DFT results

- Li2BeSi [#194]: DFT-PBE unit-cell volume 110.7 Å³, number of atoms in the cell 8
- Ta5Se2 [#139]: optB86b-vdW unit-cell volume (14 atoms) 262.8 Å³
- Ti3WSe3Te5 [#156]: r2SCAN+rVV10 unit-cell volume 305.8 Å³, number of atoms in the cell 12
- W2CuNiAl8 [#123]: EAM (force field) (remark: doubtful: it relaxed to a cell whose proportions differ from the given one's by over 8%) unit-cell volume (12 atoms) 247.0 Å³, volume per atom 20.58 Å³